NaTl2PuI6 [R3, rhombohedral] | r2SCAN+rVV10 | site-projected magnetic moment of Pu: 4.92 μB
CaEuReH6 [F-43m, cubic] | r²SCAN | site-projected magnetic moment of Eu: 6.49 μB | site-projected magnetic moment of Re: -0.23 μB
GdCm(PO4)2 [I-4m2, tetragonal] | r²SCAN | site-projected magnetic moment of Gd: 6.89 μB | Cm magnetic moment: -6.46 μB
C15H14BrCuN3O2 [P-1] | r2SCAN+rVV10 | site-projected magnetic moment of Cu: 0.62 μB | site-projected magnetic moment of Br: 0.04 μB
LiPuF6 [R-3, rhombohedral] | r2SCAN+U | site-projected magnetic moment of Pu: 2.68 μB
Eu2Sn [P63/mmc, hexagonal] | r²SCAN | site-projected magnetic moment of Sn: -0.18 μB
CuPuH2Cl8 [P-1] | r2SCAN+U+rVV10 | site-projected magnetic moment of Cu: -0.59 μB | site-projected magnetic moment of Pu: 3.87 μB
Na2MnRuO6 [P21/c] | r2SCAN+U | site-projected magnetic moment of Mn: 2.46 μB | site-projected magnetic moment of Ru: -0.96 μB